{"compound": "TlFe2Se2", "space_group": "Cmcm, No. 63", "method": "r2SCAN meta-GGA", "splitting between the top valence band and the next same-spin band [eV]": 0.64}
{"compound": "Ba2Ru7O18", "space_group": "P-1, No. 2", "method": "r2SCAN meta-GGA", "splitting between the top valence band and the next same-spin band [eV]": 0.00}
{"compound": "BePuO4(OH)", "space_group": "C2/c", "method": "r2SCAN meta-GGA", "splitting between the top valence band and the next same-spin band [eV]": 0.11}
{"compound": "CsCd2VCl8", "space_group": "P-1, No. 2", "method": "r2SCAN+U+rVV10", "splitting between the top valence band and the next same-spin band [eV]": 0.00}